DFT (r2SCAN) run on trigonal Sc3Co8Sn (space group P3m1), (10-10) slab finished: specific surface energy = 1.79 J/m2
r2SCAN+rVV10 run on orthorhombic TiSnS3 (space group Pnma), (101) slab, outermost layer Sn, subsurface S and S finished: specific surface energy = 0.32 J/m2
MACE-MPA-0 (machine-learned potential) run on tetragonal Sc2HfRu3 (space group P4/mmm), (101) slab, 9.1 Å slab finished: specific surface energy = 2.28 J/m2
r2SCAN+rVV10 run on orthorhombic RbAuSe (space group Cmcm), (102) slab finished: specific surface energy = 0.33 J/m2
vdW-DF-cx run on orthorhombic TiNiGeSi (space group Pmn21), (100) slab, 7.7 Å slab (remark: doubtful: it includes the strain energy of another functional's geometry) finished: specific surface energy = 1.54 J/m2
DFT-PBEsol run on trigonal Li6Al2Si (space group P-3m1), (10-10) slab finished: specific surface energy = 0.88 J/m2
DFT (r2SCAN) run on hexagonal niobium arsenide (NbAs) (space group P-6m2), (20-21) slab finished: specific surface energy = 2.00 J/m2
r2SCAN+rVV10 run on Pb2LaCl2F5 (space group Cmcm), (100) surface finished: specific surface energy = 0.25 J/m2
r2SCAN+rVV10 run on cubic PtP4F12 (space group I-43m), (111) slab finished: specific surface energy = 0.12 J/m2
DFT (r2SCAN) run on monoclinic AgGe3Te4 (space group Pm), (10-2) slab finished: specific surface energy = 0.25 J/m2
DFT (r2SCAN) run on monoclinic Pb3CdSnTe5 (space group Cm), (010) slab, 9.0 Å slab finished: specific surface energy = 0.20 J/m2
hybrid DFT (HSE06) run on HfCu4Zn4 (space group I4/mmm), (100) surface, 8.4 Å film (remark: doubtful: it includes the strain energy of another functional's geometry) finished: specific surface energy = 1.41 J/m2
DFT (r2SCAN) run on cubic ScIr3B (space group Pm-3m), (110) slab finished: specific surface energy = 2.33 J/m2
DFT (r2SCAN) run on Sr3In4Al2 (space group C2/m), (010) surface, 4.9 Å film finished: specific surface energy = 0.76 J/m2
DFT (r2SCAN) run on rhombohedral In4GaTe3Se2 (space group R3m), (010) slab, 6.3 Å slab (remark: doubtful: it includes the strain energy of another functional's geometry) finished: specific surface energy = 0.24 J/m2
DFT (r2SCAN) run on orthorhombic Fe2Pt3 (space group Fdd2), (010) slab finished: specific surface energy = 1.93 J/m2
PET-OMat-S (machine-learned potential) run on tetragonal WCo2Ni (space group I4/mmm), (100) slab, 5.4 Å slab finished: specific surface energy = 2.97 J/m2
optB86b-vdW run on tetragonal YRuSi (space group P4/nmm), (100) slab, 18.7 Å slab (remark: doubtful: it includes the strain energy of another functional's geometry) finished: specific surface energy = 1.93 J/m2
DFT (r2SCAN) run on orthorhombic TaAl (space group Cmmm), (010) slab finished: specific surface energy = 2.19 J/m2
DFT (r2SCAN) run on cubic Rh2Bi (space group Fm-3m), (211) slab finished: specific surface energy = 0.50 J/m2
r2SCAN+U run on orthorhombic BaLa2NiO5 (space group Immm), (100) slab, outermost layer BaLa2NiO5, subsurface BaLa2NiO5 finished: specific surface energy = 1.10 J/m2
DFT (r2SCAN) run on BaPd6Ga4 (space group P-6m2), (21-31) surface finished: specific surface energy = 1.13 J/m2
DFT (r2SCAN) run on La3ZrPd12 (space group Im-3m), (111) surface finished: specific surface energy = 1.36 J/m2
r2SCAN+rVV10 run on KScH2As2O8 (space group C2/c), (110) surface finished: specific surface energy = 0.65 J/m2